According to r2SCAN+rVV10, Fr6Te2S (P-62m) has a conventional cell volume of 441.6 Å³ and a number of atoms in the cell of 9.
According to r2SCAN meta-GGA, tetragonal Al2Mg6Sr (P4/mmm) has a conventional cell volume of 218.4 Å³ and a number of formula units Z of 1.
According to r2SCAN meta-GGA, trigonal HgMg5S3Se3 (P3m1) has a cell volume V (Z = 1) of 300.0 Å³.
At the MACE-MPA-0 (machine-learned potential) level, cubic NbRu2Zn (Fm-3m) shows a conventional cell volume (16 atoms) of 241.2 Å³.
At the DFT (PBEsol) level, monoclinic Al3As2Y2 (C2/m) shows a unit-cell volume (14 atoms) of 276.4 Å³.
According to DFT (PBEsol), monoclinic Hf2N4Si (Cc) has a cell volume V of 320.7 Å³ and a number of atoms in the cell of 28.
At the PET-OMAD-S (machine-learned potential) level, antifluorite sodium oxide shows a conventional cell volume of 170.1 Å³ and a number of atoms in the cell of 12.
According to MS0, triclinic AgHgLiSe3SiTe (P1) has a unit cell volume (Z = 1) of 208.3 Å³ and a volume per atom of 26.04 Å³.
At the SCAN+rVV10 level, NaGeAs (P3m1) shows a unit cell volume (3 atoms) of 69.00 Å³.
At the PET-OMAD-S (machine-learned potential) level, SrCaAg2As2 (P-3m1) shows a cell volume of 136.6 Å³ and a number of atoms in the cell of 6.
According to PBEsol, at 300 K with vibrations, on the crystal relaxed again in that, CsCl-type cesium bromide has a cell volume V of 80.12 Å³ and a number of atoms in the cell of 2.
According to GFN1-xTB (tight binding), rhombohedral Al5As2P2Sb (R3m) has a cell volume V (hexagonal axes) of 662.9 Å³ and a number of formula units Z of 3.
According to r2SCAN meta-GGA, monoclinic LaNi (P2_1/m) has a cell volume V of 91.04 Å³ and a number of atoms in the cell of 4.
At the r2SCAN+rVV10 level, orthorhombic Hf2LuNaO6 (Pmn2_1) shows a volume of the conventional unit cell of 244.0 Å³, a number of formula units Z of 2 and a volume per atom of 12.20 Å³.
According to r2SCAN meta-GGA, inverse Heusler Co2FeAl (F-43m) has a cell volume (16 atoms) of 185.4 Å³.
According to DFT (PBEsol), monoclinic Au2BiIn (Pm) has a volume of the conventional unit cell of 89.32 Å³, a number of atoms in the cell of 4 and a volume per atom of 22.33 Å³.